Simulation summary

Crystal & Symmetry & Theory & Result \\
\hline
AlGa₅P₆ & Cm, #8 & PET-MAD-S 1.6+D3(BJ) (machine-learned potential) & unit cell volume (Z = 2) 479.5 Å³; volume per atom 19.98 Å³ \\
KCuTeSe3 & P21/m & r²SCAN+rVV10 & unit cell volume (12 atoms) 318.8 Å³ \\
Au₈Cu & I4/mmm, #139 & r²SCAN & unit cell volume 304.9 Å³; number of formula units Z 2 \\
marcasite FeS2 & Pnnm & GGA-PBEsol & unit cell volume 78.07 Å³; number of atoms in the cell 6 \\
Ga₂Ca & Imma, #74 & r²SCAN & unit cell volume (Z = 4) 251.4 Å³; volume per atom 20.95 Å³ \\
Zn₃Rh₄Sb & I4/mmm, #139 & r²SCAN & unit cell volume 225.8 Å³; number of formula units Z 2 \\
As₂OS₂ & Cm, #8 & r²SCAN+rVV10 & unit cell volume 250.3 Å³; number of formula units Z 2 \\
Y2In & Pnma & r²SCAN & unit cell volume 346.4 Å³; number of formula units Z 4; volume per atom 28.87 Å³ \\
PdSr₄O₅ & I4/m, #87 & r²SCAN+rVV10 & unit cell volume 313.8 Å³; number of atoms in the cell 20 \\
ordered Zr₀.₅Ti₀.₅N & P4/mmm, #123 & GGA-PBEsol & unit cell volume 42.76 Å³; number of atoms in the cell 4 \\
C49 TiSi₂ & - & GGA-PBE & unit cell volume 172.7 Å³; number of formula units Z 4; volume per atom 14.39 Å³ \\
ZrMgAg₂O₄ & P2/m, #10 & r²SCAN & unit cell volume (Z = 1) 109.5 Å³ \\
VNbTi₂O₈ & P2/m, #10 & GGA-PBEsol & unit cell volume 127.6 Å³; number of atoms in the cell 12; volume per atom 10.63 Å³ \\
Mo₆Mg₃Rb₂O₁₆ & P3̄m1, #164 & r²SCAN & unit cell volume 340.5 Å³; number of formula units Z 1; volume per atom 12.61 Å³ \\
V2NbMoTe8 & Pmm2 & rVV10 & unit cell volume 322.4 Å³; number of atoms in the cell 12 \\
In2Ga2Se3S & Fmm2 & GGA-PBEsol & unit cell volume 767.4 Å³; number of formula units Z 4 \\
In₄SbP₃ & P4̄3m, #215 & LDA & unit cell volume 215.1 Å³; number of formula units Z 1 \\
SrAg2Ge2 & I4/mmm & r²SCAN+SOC & unit cell volume 214.8 Å³; number of formula units Z 2; volume per atom 21.48 Å³ \\
VWAs8 & C2 & r²SCAN & unit cell volume (20 atoms) 391.5 Å³ \\
ZnCl2 & P42/nmc & r²SCAN+rVV10 & unit cell volume 141.4 Å³; number of atoms in the cell 6; volume per atom 23.57 Å³ \\
Pb2SnSiP4 & I-4 & HSE & unit cell volume 396.8 Å³; number of atoms in the cell 16 \\
TaMo5 & Cmmm & HSE & unit cell volume 189.4 Å³; number of atoms in the cell 12 \\
ZnO & I4/m, #87 & r²SCAN & unit cell volume 224.3 Å³; number of atoms in the cell 16 \\
SnMg₄Si & P4/mmm, #123 & optB88-vdW & unit cell volume 143.9 Å³; number of formula units Z 1 \\
Rh2Co2NiPtAl6 & Imm2 & GGA-PBEsol & unit cell volume (Z = 2) 303.5 Å³ \\
GaInNAs & Pm, #6 & GGA-PBE & unit cell volume (Z = 4) 313.1 Å³ \\
AgLiF₂ & P6₃/mmc, #194 & PET-MAD-S 1.6 (machine-learned potential) & unit cell volume 87.63 Å³; number of atoms in the cell 8 \\
SnCu & P4/nmm & PET-OMat-S (machine-learned potential) & unit cell volume 76.94 Å³; number of atoms in the cell 4 \\
Mo8Re4CdSb2 & I4/mmm & r²SCAN & unit cell volume (30 atoms) 536.7 Å³; volume per atom 17.89 Å³ \\
SrSb3 & C2/m & MACE-MPA-0 (machine-learned potential) & unit cell volume (16 atoms) 556.1 Å³ \\
Nb2RhB2H & P4/mbm & r²SCAN & unit cell volume (12 atoms) 122.6 Å³ \\
RhMnTe₄ & P2₁/m, #11 & r²SCAN & unit cell volume (Z = 2) 307.6 Å³ \\